Calculated properties

Within DFT-PBEsol, Cd₂TiSnO₆ (R3) is found to have a volume of the unit cell (hexagonal axes, 30 atoms) of 373.1 Å³. Within r2SCAN+D3(BJ), CuAlS2 (P42/m) is found to have a volume of the unit cell of 178.4 Å³ and a number of atoms in the cell of 8. Within PET-OMat-S (machine-learned potential), TaCo2 (I4/mmm) is found to have a volume of the unit cell of 79.12 Å³, a number of formula units Z of 2 and a volume per atom of 13.19 Å³. Within DFT-r2SCAN, PrPtSi (I4₁md) is found to have a volume of the unit cell (Z = 4) of 260.0 Å³ and a volume per atom of 21.67 Å³. Within r2SCAN+rVV10, PtBi₂ (platinum dibismuthide) (P3̄m1) is found to have a volume of the unit cell of 79.53 Å³, a number of formula units Z of 1 and a volume per atom of 26.51 Å³. SiO₂ (silica) (C222₁) was studied in DFT-r2SCAN, where its volume of the unit cell equals 357.2 Å³ and its number of atoms in the cell equals 24. Within PET-OMat-S+D3(BJ) (machine-learned potential), Cd₅S₃SeTe (Imm2) is found to have a volume of the unit cell of 552.4 Å³ and a number of formula units Z of 2. Sc₂Rh₄CdAl (P4/mmm) was studied in DFT-r2SCAN, where its volume of the unit cell (8 atoms) equals 124.2 Å³.